According to r²SCAN+rVV10, Ga(001) on a La₂TiO₅(001) substrate has a shortest interfacial contact distance of 1.93 angstrom and an interface dipole potential of 2.08 eV. According to r²SCAN+U, CuCoF₃ [P1̄] has a theoretical density of 5.10 g/cc, an E_hull (compound itself excluded from the hull) of 44 meV/atom and a density of states at the Fermi level of 0.04 per eV per atom.